| Compound | Space group | Functional | Result |
|---|---|---|---|
| cadmium zinc sulfide (CdZnS2) | R3m | PET-MAD-S 1.6+D3(BJ) (machine-learned potential) | conventional cell volume (hexagonal axes) 264.1 Å³; number of atoms in the cell 12 |
| W-Mo-Cr compound WMo2Cr | F-43m | MACE-MPA-0 (machine-learned potential) | conventional cell volume 236.9 Å³; number of formula units Z 4 |
| Fe-Pt compound FePt | R-3m | PET-OMat-S (machine-learned potential) | unit cell volume (hexagonal axes, 6 atoms) 84.39 Å³; volume per atom 14.06 Å³ |
| lead palladium cobalt oxide (PbPdCo2O4) | P2/m | DFT (PBE) | cell volume (8 atoms) 95.68 Å³ |
| Ca3Ga11 | Immm | r2SCAN meta-GGA | cell volume 549.9 Å³; number of formula units Z 2 |
| Ga4N2PAs | Cm | DFT (PBEsol) | volume of the conventional unit cell (Z = 2) 256.8 Å³ |
| Co-Ni-Cu compound CoNi3Cu2 | P-3m1 | DFT (PBEsol) | volume of the conventional unit cell (12 atoms) 128.3 Å³ |
| SrCl2 | Pnma | r2SCAN+rVV10 | cell volume V (12 atoms) 352.2 Å³ |
| Zr3Al5 | Pmmm | r2SCAN meta-GGA | volume of the conventional unit cell 146.6 Å³; number of formula units Z 1 |
| Dy-Pt-Ga compound DyPt3Ga2 | P6_3/mmc | r2SCAN meta-GGA | cell volume V (Z = 2) 204.7 Å³; volume per atom 17.06 Å³ |
| rock-salt SrS | Fm-3m | DFT (PBE) | conventional cell volume 223.8 Å³; number of atoms in the cell 8; volume per atom 27.98 Å³ |
| Ga6AlP6Sb | R3m | PET-MAD-S 1.6 (machine-learned potential) | unit-cell volume (hexagonal axes) 897.6 Å³; number of formula units Z 3 |
| Hf-Pd-In compound Hf2Pd2In | P4/mbm | r2SCAN meta-GGA | unit cell volume (10 atoms) 188.6 Å³; volume per atom 18.86 Å³ |
| cubic antiperovskite Mg3PN | - | r2SCAN+rVV10 | unit cell volume (5 atoms) 70.90 Å³; volume per atom 14.18 Å³ |
| Sc-Zn compound Sc6Zn7 | R-3m | r2SCAN meta-GGA | unit cell volume (hexagonal axes, Z = 3) 706.7 Å³ |
| scandium indium telluride (ScInTe2) | R-3m | r2SCANh | volume of the unit cell (hexagonal axes, Z = 3) 371.3 Å³ |